First-principles data

monoclinic Sc3LaI4Br4 (space group #8)
functional: rVV10
unit-cell volume (Z = 2): 774.6 Å³

monoclinic SiI2Cl (space group #12)
functional: rev-vdW-DF2
unit cell volume (16 atoms): 600.0 Å³
volume per atom: 37.50 Å³